Calculated properties

Formula	Space group	Theory	Remark	Result	lab value
ThZr2F12 (thorium zirconium fluoride)	C2/m	PBE0	-	calculated least direct gap 8.94 eV; calculated band gap with spin-orbit coupling 8.91 eV; density 5.18 g/cm³; energy above competing phases -2 meV/atom	-
Rb2LiAlF6 (rubidium lithium aluminum fluoride)	I4/mmm	HSE06	-	calculated least direct gap 9.36 eV	-
KOH (caustic potash)	Cmc2_1	r2SCAN+rVV10	-	calculated least direct gap 4.62 eV	-
Ca2CrSbO6	P21/c	r2SCAN+U	-	calculated least direct gap 2.29 eV; calculated band gap with spin-orbit coupling 2.27 eV	-
B4 O8 Ti1	I-42m	HSE06	-	calculated least direct gap 6.02 eV; density 1.81 g/cm³	-
RbFeBr3 (rubidium iron bromide)	Amm2	PBE	-	calculated least direct gap 0.14 eV	-
KHoS2 (potassium holmium sulfide)	R-3m	HSE06	4f levels left out	calculated least direct gap 3.94 eV	-
YLF (lithium yttrium tetrafluoride)	-	r2SCAN0	-	calculated least direct gap 11.67 eV; density 4.05 g/cm³; energy above competing phases -8 meV/atom	band gap 10.5 eV, density 3.995 g/cm³ (single crystal)
Zn(NH3)CN2	P2_12_12_1	r2SCAN+rVV10	-	calculated least direct gap 3.52 eV	-
CsZnSb2	P21/c	HSE06	-	calculated least direct gap 1.02 eV	-
K5Ni2O6	C2/m	r²SCAN	-	calculated least direct gap 0.08 eV	-
Tl5GaS4 (thallium gallium sulfide)	P-1	HSE06	-	calculated least direct gap 1.89 eV	-
Ba1 C4 N4 Pt1	P4/mmm	HSE06	-	calculated least direct gap 3.49 eV	-
In2O2IBr	Pmm2	HSE06	-	calculated least direct gap 2.19 eV	-
Mg2ZnAs2 (magnesium zinc arsenide)	I-42d	HSE06	-	calculated least direct gap 1.68 eV	-
Ba3CdHf4O12 (barium cadmium hafnium oxide)	I4/mmm	HSE06	-	calculated least direct gap 4.79 eV; density 8.44 g/cm³; energy above competing phases 51 meV/atom	-
Ga2 Sb2 Te5	R3m	HSE06	-	calculated least direct gap 0.74 eV	-
Si1 Te2 Tl1	P2_1/c	HSE06	-	calculated least direct gap 1.60 eV	-
Mg2ZnBeS4 (magnesium zinc beryllium sulfide)	I-4	r²SCAN	-	calculated least direct gap 3.84 eV	-
AlTaO4 (aluminum orthotantalate)	Cmmm	HSE06	-	calculated least direct gap 3.49 eV	-
Br2 Cs1 Ge1 I1	Cmcm	HSE06	-	calculated least direct gap 1.07 eV; calculated band gap with spin-orbit coupling 1.01 eV	-
Mg2PtO4 (magnesium platinum oxide)	Imma	HSE06	-	calculated least direct gap 2.90 eV	-
RbSnCl3	R3m	HSE06	-	calculated least direct gap 5.18 eV	-
Li2PdCl4 (lithium palladium chloride)	C2/m	HSE06	-	calculated least direct gap 2.84 eV	-
Y4MnFe3O12 (yttrium manganese iron oxide)	P-1	r²SCAN	-	calculated least direct gap 0.44 eV	-
Zn2P2S6	R-3	HSE06	-	calculated least direct gap 3.61 eV	-
Ba2 K1 O1 Sb1	Cmcm	HSE06	-	calculated least direct gap 1.78 eV	-
Cs2GeBr2F4	I4/mmm	HSE06	-	calculated least direct gap 5.01 eV	-
AgI (silver monoiodide)	I4/mmm	HSE06	-	calculated least direct gap 2.28 eV	AgI (wurtzite, P63mc): band gap 2.8 eV (300 K)
TlAuI4 (thallium gold iodide)	C2/c	HSE06	-	calculated least direct gap 1.55 eV	-
RbK3Se2	P42/mcm	HSE06	-	calculated least direct gap 2.84 eV; density 2.53 g/cm³	-
LiNbO3-type magnesium titanium trioxide	R3c	PBEsol	-	calculated least direct gap 3.65 eV	MgTiO3 (geikielite, R-3): band gap 3.7 eV